HSE06+D3 gives RbBiGeS4 (P2_1/c) a lattice constant a of 6.481 Å, a lattice constant b of 6.678 Å, a lattice constant c of 17.605 Å and a cell angle β of 108.70 degrees.
HSE06 with spin–orbit coupling gives electrons as charge carriers in La5AgS8 (I-4) a highest power factor over relaxation time (300 K) of 3.5 ×10¹⁰ W/(m K² s), a highest power factor over relaxation time (600 K) of 10 ×10¹⁰ W/(m K² s) and a highest power factor over relaxation time (900 K) of 20 ×10¹⁰ W/(m K² s).
rVV10 predicts that NiAu2F8 (C2/m) has a largest spin moment on one atom of 1.638 μB.
r2SCAN predicts that Pd16N (Im-3m) (remark: the magnetic order is undecided) has a largest atomic moment of 0.26 μB, a magnetisation of 0.13 T, a size of the spin polarisation at Fermi level of 44 % and a lead of parallel spins over the best other order of 2.7 meV per magnetic atom.
r2SCAN+rVV10 with HSE06 band edges predicts that a Li_Mg center in BaCaMgSbP (Cmc2_1) (in the growth that favours it most) has a formation energy with Fermi level in mid gap of 0.44 eV.
r2SCAN with HSE06 band edges predicts that vanadium substituting for Rh in zinc rhodium oxide spinel (in the growth that favours it most) has a formation energy with Fermi level at valence band top (charge 0) of 0.70 eV and a formation energy with Fermi level at valence band top (charge -1) of 3.42 eV.
r2SCAN predicts that ordered YAu2In0.5Ga1.5 (P-4m2) has a volume of 20.4 Å³/atom.
r2SCAN with spin–orbit coupling predicts that Sr2Sn(Se4)(OH)6·6H2O (P-1) (remark: The undoped crystal's own electrons and holes change the coefficient by 10 μV/K or more up to 10¹⁸ per cm³ at 600 K and up to 10¹⁹ at 900 K, and the second set's often at heavier doping and lower temperature too. Those values, of which some even have their sign reversed, hang on the gap, and on giving electrons and holes the same relaxation time. r2SCAN usually makes a gap too narrow. HSE06 gives these bands a gap of 1.45 eV) has a undoped conductivity over relaxation time (600 K) of 0.0052 ×10¹⁸ per Ω m s and a undoped conductivity over relaxation time (900 K) of 0.11 ×10¹⁸ per Ω m s.
r2SCAN predicts that CeScSi3 (Cmcm) has a field gradient Vzz (Sc) of -1.01 ×10²¹ V/m², a field gradient's asymmetry (Sc) of 0.24, a quadrupole coupling size (Sc) of 5.36 MHz and a highest NQR line (Sc) of 1.14 MHz.
LDA predicts that CsScS2 (R-3m) has a lowest optical phonon at the zone centre (negative if imaginary) of 78.19 cm⁻¹.
r2SCAN predicts that Ti2P (P-62m) has an elastic constant (C11) of 293 GPa, an elastic constant (C12) of 121 GPa, an elastic constant (C13) of 100 GPa, an elastic constant (C33) of 272 GPa and an elastic constant (C44) of 104 GPa.
r2SCAN gives a crystalline MoTc/a-HfSiO4 stack (remark: a learned potential made the glass; this method failed its lab check) an effective work function of 4.468 eV.